Computed values

With r2SCAN, we obtain for CaTi4O9 in P4/n (absolute temperature 600 K) an intragrain lattice thermal conductivity along a for a grain size of 100 nm of 3.2 W/(m·K), an intragranular κ_lat along the b axis (grain size 100 nm) of 3.2 W/(m·K) and a phonon thermal conductivity in the c direction inside one 100 nm grain of 2.2 W/(m·K).
Calculations on PbMn2SnO8 in Cmmm (absolute temperature 600 K) with r²SCAN+U yield an intragrain lattice thermal conductivity along a for a grain size of 100 nm of 6.3 W/(m·K), an intragranular κ_lat along the b axis (grain size 100 nm) of 4.1 W/(m·K) and a phonon thermal conductivity in the c direction inside one 100 nm grain of 8.8 W/(m·K).
With r2SCAN, we obtain for Sr2VO4Cl in Pbcm (at 600 K) an intragrain lattice thermal conductivity along a for a grain size of 100 nm of 1.0 W/(m·K), an intragranular κ_lat along the b axis (grain size 100 nm) of 1.3 W/(m·K) and a phonon thermal conductivity in the c direction inside one 100 nm grain of 1.2 W/(m·K).
Calculations on CsV3O6(SeO3)2 in P63 (absolute temperature 300 K) with r2SCAN yield an intragrain lattice thermal conductivity along a for a grain size of 100 nm of 2.0 W/(m·K), an intragranular κ_lat along the b axis (grain size 100 nm) of 2.0 W/(m·K) and a phonon thermal conductivity in the c direction inside one 100 nm grain of 0.86 W/(m·K).
With r²SCAN+U, we obtain for CoSi(BO3)2 in R-3 (absolute temperature 300 K) an intragrain lattice thermal conductivity along a for a grain size of 100 nm of 15 W/(m·K), an intragranular κ_lat along the b axis (grain size 100 nm) of 15 W/(m·K) and a phonon thermal conductivity in the c direction inside one 100 nm grain of 9.2 W/(m·K).
With r2SCAN, we obtain for SrLaON in R3m (absolute temperature 300 K) an intragrain lattice thermal conductivity along a for a grain size of 100 nm of 4.8 W/(m·K), an intragranular κ_lat along the b axis (grain size 100 nm) of 4.8 W/(m·K) and a phonon thermal conductivity in the c direction inside one 100 nm grain of 3.0 W/(m·K).
Calculations on La2GeO4(CO3) in P-1 (absolute temperature 300 K) with r2SCAN yield an intragrain lattice thermal conductivity along a for a grain size of 100 nm of 2.0 W/(m·K), an intragranular κ_lat along the b axis (grain size 100 nm) of 1.8 W/(m·K) and a phonon thermal conductivity in the c direction inside one 100 nm grain of 1.7 W/(m·K).
With r2SCAN, we obtain for AgPtO2 in P2/m (absolute temperature 300 K) an intragrain lattice thermal conductivity along a for a grain size of 100 nm of 2.9 W/(m·K), an intragranular κ_lat along the b axis (grain size 100 nm) of 15 W/(m·K) and a phonon thermal conductivity in the c direction inside one 100 nm grain of 5.2 W/(m·K).
Calculations on MnIn2TiO6 in R3 (absolute temperature 300 K) with r²SCAN+U yield an intragrain lattice thermal conductivity along a for a grain size of 100 nm of 4.4 W/(m·K), an intragranular κ_lat along the b axis (grain size 100 nm) of 4.4 W/(m·K) and a phonon thermal conductivity in the c direction inside one 100 nm grain of 4.1 W/(m·K).
With r²SCAN+rVV10, we obtain for indium(III) selenide (In2Se3) in Imm2 (absolute temperature 300 K) an intragrain lattice thermal conductivity along a for a grain size of 100 nm of 3.4 W/(m·K), an intragranular κ_lat along the b axis (grain size 100 nm) of 1.3 W/(m·K) and a phonon thermal conductivity in the c direction inside one 100 nm grain of 1.3 W/(m·K).
Calculations on Mg2Ni3O8 in C2/m (absolute temperature 600 K) with r²SCAN+U yield an intragrain lattice thermal conductivity along a for a grain size of 100 nm of 5.5 W/(m·K), an intragranular κ_lat along the b axis (grain size 100 nm) of 9.7 W/(m·K) and a phonon thermal conductivity in the c direction inside one 100 nm grain of 9.5 W/(m·K).
Calculations on GaRhS3 in Pnma (at 600 K) with r2SCAN yield an intragrain lattice thermal conductivity along a for a grain size of 100 nm of 2.3 W/(m·K), an intragranular κ_lat along the b axis (grain size 100 nm) of 13 W/(m·K) and a phonon thermal conductivity in the c direction inside one 100 nm grain of 2.8 W/(m·K).
With r2SCAN, we obtain for Dy3NiAlS7 in P63 (absolute temperature 300 K) an intragrain lattice thermal conductivity along a for a grain size of 100 nm of 1.0 W/(m·K), an intragranular κ_lat along the b axis (grain size 100 nm) of 1.0 W/(m·K) and a phonon thermal conductivity in the c direction inside one 100 nm grain of 1.7 W/(m·K).
Calculations on perovskite calcium zirconium sulfide (absolute temperature 600 K) with r2SCAN yield an intragrain lattice thermal conductivity along a for a grain size of 100 nm of 1.2 W/(m·K), an intragranular κ_lat along the b axis (grain size 100 nm) of 1.1 W/(m·K) and a phonon thermal conductivity in the c direction inside one 100 nm grain of 1.0 W/(m·K).
With r²SCAN+rVV10, we obtain for CdIn4As4Se in R3m (at 600 K) an intragrain lattice thermal conductivity along a for a grain size of 100 nm of 2.6 W/(m·K), an intragranular κ_lat along the b axis (grain size 100 nm) of 2.6 W/(m·K) and a phonon thermal conductivity in the c direction inside one 100 nm grain of 1.8 W/(m·K).
Calculations on Sc4N2S3 in C2/m (absolute temperature 300 K) with r2SCAN yield an intragrain lattice thermal conductivity along a for a grain size of 100 nm of 4.6 W/(m·K), an intragranular κ_lat along the b axis (grain size 100 nm) of 9.0 W/(m·K) and a phonon thermal conductivity in the c direction inside one 100 nm grain of 4.6 W/(m·K).